DFT results

Calculations on alpha-bismuth with vdW-DF3-opt2 yield a cell volume V (hexagonal axes) of 213.7 Å³ and a number of atoms in the cell of 6.
With PET-MAD-S 1.6 (machine-learned potential), we obtain for CrSi2-type tantalum digermanide a cell volume V (9 atoms) of 143.3 Å³.
With DFT-r2SCAN, we obtain for CaMg2Sb2 [I4/mmm] a cell volume V (10 atoms) of 281.3 Å³ and a volume per atom of 28.13 Å³.
Calculations on Y<sub>2</sub>Cu<sub>2</sub>O<sub>5</sub> [Pnma] with r²SCAN+U yield a cell volume V (Z = 4) of 496.1 Å³.
Calculations on KYMgS<sub>3</sub> [P2<sub>1</sub>/m] with r²SCAN+rVV10 yield a cell volume V (Z = 2) of 318.7 Å³ and a volume per atom of 26.56 Å³.
With r²SCAN+D3(BJ), we obtain for Ti<sub>3</sub>Mo<sub>3</sub>PtAl [R3] a cell volume V (hexagonal axes, 24 atoms) of 367.6 Å³.
Calculations on magnesium pyrovanadate [C2/m] with DFT-HSE06 yield a cell volume V of 265.2 Å³ and a number of atoms in the cell of 22.
With PET-OMAD-S (machine-learned potential), we obtain for Hf<sub>2</sub>Zr<sub>2</sub>C [C2/m] a cell volume V (10 atoms) of 186.7 Å³ and a volume per atom of 18.67 Å³.
Calculations on AlGaN<sub>2</sub> [Pmc2<sub>1</sub>] with DFT-r2SCAN yield a cell volume V of 87.25 Å³, a number of formula units Z of 2 and a volume per atom of 10.91 Å³.
With r²SCAN+rVV10, we obtain for C<sub>16</sub>H<sub>14</sub>Cu<sub>2</sub>I<sub>2</sub>N<sub>4</sub>S<sub>2</sub> [P2<sub>1</sub>/c] a cell volume V of 924.0 Å³, a number of atoms in the cell of 80 and a volume per atom of 11.55 Å³.
With SevenNet-0 (machine-learned potential), we obtain for ω-tungsten diboride a cell volume V of 111.3 Å³, a number of formula units Z of 4 and a volume per atom of 9.277 Å³.
With DFT-PBEsol, we obtain for alpha-potassium bifluoride [I4/mcm] a cell volume V of 212.3 Å³ and a number of atoms in the cell of 16.